DFT results

O₇P₂V in P1̄
functional: r²SCAN+U
K/μ: 1.09
longitudinal speed of sound: 5.76 km/s
shear wave velocity: 3.70 km/s
average sound velocity: 4.06 km/s
Debye temperature θ_D: 521 K
glass limit of κ_lat: 1.4 W/(m K)

silver antimony sulfide in Pnma
functional: DFT (r2SCAN)
K/μ: 2.78
longitudinal speed of sound: 3.30 km/s
shear wave velocity: 1.63 km/s
average sound velocity: 1.83 km/s
Debye temperature θ_D: 189 K
glass limit of κ_lat: 0.44 W/(m K)

V2Ni9Sn in P4/mmm
functional: DFT (r2SCAN)
remark: metallic, and in good metals electrons carry most of the heat
K/μ: 2.28
longitudinal speed of sound: 6.11 km/s
shear wave velocity: 3.21 km/s
average sound velocity: 3.59 km/s
Debye temperature θ_D: 474 K
glass limit of κ_lat: 1.4 W/(m K)

K₂SnTe₃ in Cmce
functional: r²SCAN+rVV10
K/μ: 1.71
longitudinal speed of sound: 2.72 km/s
shear wave velocity: 1.56 km/s
average sound velocity: 1.73 km/s
Debye temperature θ_D: 156 K
glass limit of κ_lat: 0.30 W/(m K)

As₄Hf₃NiPd₃ in Pm
functional: DFT (r2SCAN)
remark: metallic, and in good metals electrons carry most of the heat
K/μ: 2.54
longitudinal speed of sound: 4.49 km/s
shear wave velocity: 2.28 km/s
average sound velocity: 2.56 km/s
Debye temperature θ_D: 294 K
glass limit of κ_lat: 0.75 W/(m K)

Al₃GaSr₂Zn₄ in P4̄m2
functional: DFT (r2SCAN)
remark: metallic, and in good metals electrons carry most of the heat
K/μ: 1.66
longitudinal speed of sound: 4.71 km/s
shear wave velocity: 2.72 km/s
average sound velocity: 3.02 km/s
Debye temperature θ_D: 328 K
glass limit of κ_lat: 0.75 W/(m K)

As₄IrNi₃Sr₂ in P4̄m2
functional: DFT (r2SCAN)
remark: metallic, and in good metals electrons carry most of the heat
K/μ: 2.06
longitudinal speed of sound: 4.66 km/s
shear wave velocity: 2.53 km/s
average sound velocity: 2.82 km/s
Debye temperature θ_D: 323 K
glass limit of κ_lat: 0.80 W/(m K)

Y2ScZn in Imm2
functional: DFT (r2SCAN)
remark: metallic, and in good metals electrons carry most of the heat
K/μ: 1.49
longitudinal speed of sound: 4.65 km/s
shear wave velocity: 2.77 km/s
average sound velocity: 3.07 km/s
Debye temperature θ_D: 309 K
glass limit of κ_lat: 0.65 W/(m K)